According to AMSET without the carriers' screening of phonons (r2SCAN's bands fitted to HSE06's, with spin-orbit coupling), Bi3SbS6 (R-3m, #166) (temperature: 900, bands: hse06, carriers: holes, doping: 19) has an AMSET-predicted Seebeck coefficient α at nh = 10¹⁹ cm⁻³ and T = 900 K of -211 uV/K, a peak thermoelectric power factor (PF) for holes calculated with AMSET at 900 K of 2.5 μW/(cm K²), a maximum p-type power factor along the best axis at 900 K from AMSET of 3.1 μW/(cm K²), a ratio of the maximum p-type power factor along the best axis to the worst-axis power factor at the same carrier concentration (AMSET, 900 K) of 2.3 and a peak p-type ZT at 900 K with an assumed lattice thermal conductivity of 0.21.